DFT results

Th2Mn2C3 in C2/m, double counting: fixed, bands: r2scan, kelvin: 600 / r²SCAN+DMFT at 600 K with a fixed double counting (remark: with mostly assumed scattering) / electronic thermal conductivity κ_e in the paramagnetic state at 600 K from DMFT 11.0 W m⁻¹ K⁻¹